BLYP gives MgGeO3 ilmenite (at a pressure of 8 GPa) a hole effective mass m_h* harmonically averaged over directions of 1.995 m_e.
DFT-LDA predicts that a (100) slab of orthorhombic ordered Hg0.5Zn0.5F2 (space group Cmmm) (3.5 Å thick) has a surface ionisation energy of 7.38 eV.
r²SCAN predicts that rhombohedral K2Pd3O4 (space group R-3m) has an electronic contribution to the dielectric constant of 4.48, a lowest optical phonon frequency of 36 cm-1, a highest Γ-point phonon frequency including LO–TO splitting of 575 cm-1 and a vibrational frequency of potassium moving in phase with its own copies of 101 cm-1.
r2SCAN+rVV10 gives cubic Na2PtH6 (space group Fm-3m) an incompressibility of 28 GPa.
HSE gives SrMgS2 (space group P63mc) a theoretical lowest direct bandgap of 3.51 eV.
DFT-LDA gives a 2D slab of tetragonal CuSnO2 (space group P4mm) (2 layers thick) (remark: doubtful) a cleavage energy of 0.49 J/m2.
r²SCAN predicts that MgNiAl2 (space group Cmcm) has a theoretical energy band gap of 0.00 eV.
GGA-PBEsol gives CuAu-ordered Ga0.5Al0.5As an incompressibility of 71 GPa.